Computed values

C8H13NO3S [P21, no. 4] by r2SCAN with spin–orbit coupling => valence spin splitting 3 meV, conduction spin splitting 0.00 meV
GaCu2Ca2 [Immm, no. 71] by r2SCAN => field gradient Vzz (Ca) -1.25 ×10²¹ V/m², field gradient's asymmetry (Ca) 0.75, quadrupole coupling size (Ca) 1.23 MHz, highest NQR line (Ca) 0.248 MHz, field gradient Vzz (Cu) 6.54 ×10²¹ V/m², field gradient's asymmetry (Cu) 0.21
CaNiCoO(PO4)2 [Pm] by r2SCAN+U => electrons per atom (filled shells, O 2p) 5.1, band centre from the valence band top (filled shells, O 2p) -3.25 eV
Zn6AuCu [P-1, no. 2] by r2SCAN => mean interband ε2 from 800 to 2500 nm 37
melt-quenched amorphous tantalum-zirconium-nitrogen (61 at.% Ta, 26 at.% Zr and 13 at.% N) by r2SCAN (remark: a learned potential made the glass; some cells are partly ordered) => density 12.5 g/cm³
Ce2NOCl [P3m1], P3m1 order with 100% unlike pairs by HSE06 (remark: doubtful) => calculated band gap 1.72 eV
P42/mnm MgF2(100) on P-3m1 PtS2(0001) by r2SCAN+rVV10 => work of separation 0.248 J/m², shortest distance across 2.97 Å, interface dipole 0.183 eV
AgNaS5 [P2/c, no. 13] by HSE06 => calculated band gap 2.30 eV
CsSbF6 (cesium hexafluoroantimonate) [R-3, no. 148], 121Sb Mössbauer resonance by r2SCAN => isomer shift against InSb (Sb) 9.97 mm/s, quadrupole coupling (Sb) 0.58 mm/s, field gradient Vzz (Sb) -1.33 ×10²¹ V/m², field gradient's asymmetry (Sb) 0.00
IrW [P4/mmm, no. 123] by r2SCAN => resistivity times mean free path along worst axis 10.2 ×10⁻¹⁶ Ω m²
Mg2GeSiN4 [Pc] by r2SCAN with the gap of HSE06, with independent particles => film's extinction coefficient k at 193 nm 0.29, film's refractive index n at 193 nm 2.75
KAmHfZrO6 [Cm] by r2SCAN => electrons per atom (filled shells, K 3p) 5.9, band centre from the valence band top (filled shells, K 3p) -12.35 eV, electrons per atom (filled shells, Am 6d) 1.1, band centre from the valence band top (filled shells, Am 6d) -3.64 eV, electrons per atom (filled shells, Am 5f) 6.2, band centre from the valence band top (filled shells, Am 5f) -0.61 eV